Simulation summary

According to harmonic phonons in HSE06 (with PBEsol+U's Born charges), Ca2GeVO6 [P21/c] (element: Ge) has a ratio of the lowest phonon gap's upper edge to its lower (1 if there is no gap) by HSE06 of 1.14, a zero-point energy by HSE06 of 67.4 meV per atom, a vibrational entropy at 298 K by HSE06 of 178 J/(mol K), a harmonic heat capacity at 298 K by HSE06 of 191 J/(mol K), a mean frequency of Ge's vibrations by HSE06 of 275 cm⁻¹ and a mean force constant of Ge by HSE06 of 399 N/m.

At the harmonic phonons in HSE06 (as a correction to r2SCAN's, with PBEsol+U's Born charges) level, AcFeO3 [Imma] (element: O) shows a ratio of the lowest phonon gap's upper edge to its lower (1 if there is no gap) by HSE06 of 1.1, a zero-point energy by HSE06 of 54.8 meV per atom, a vibrational entropy at 298 K by HSE06 of 119.0 J/(mol K), a harmonic heat capacity at 298 K by HSE06 of 102.5 J/(mol K), a mean frequency of O's phonons by HSE06 of 373 cm⁻¹ and a mean force constant of O by HSE06 of 154 N/m.

According to harmonic phonons in HSE06 (as a correction to r2SCAN's), AlVO4 (aluminum vanadate) [P3_121] (element: V) (remark: relaxed again to a volume 9% larger than its try's) has a ratio of the lowest phonon gap's upper edge to its lower (1 if there is no gap) by HSE06 of 1.08, a zero-point energy by HSE06 of 84.8 meV per atom, a vibrational entropy at 298 K by HSE06 of 114.6 J/(mol K), a harmonic heat capacity at 298 K by HSE06 of 101.4 J/(mol K), a mean frequency of V's vibrations by HSE06 of 446 cm⁻¹ and a mean force constant of V by HSE06 of 901 N/m.

According to harmonic phonons in HSE06 (as a correction to r2SCAN's), CaZr5O11 [Cmcm] has a ratio of the lowest phonon gap's upper edge to its lower (1 if there is no gap) by HSE06 of 1, a zero-point energy by HSE06 of 64.9 meV per atom, a vibrational entropy at 298 K by HSE06 of 342 J/(mol K) and a harmonic heat capacity at 298 K by HSE06 of 328 J/(mol K).

According to harmonic phonons in HSE06 (as a correction to r2SCAN's), AcNbO4 [I4_1/a] (element: O) has a ratio of the lowest phonon gap's upper edge to its lower (1 if there is no gap) by HSE06 of 1.43, a zero-point energy by HSE06 of 62.1 meV per atom, a vibrational entropy at 298 K by HSE06 of 139.8 J/(mol K), a harmonic heat capacity at 298 K by HSE06 of 117.0 J/(mol K), a mean frequency of O's phonons by HSE06 of 407 cm⁻¹ and a mean force constant of O by HSE06 of 205 N/m.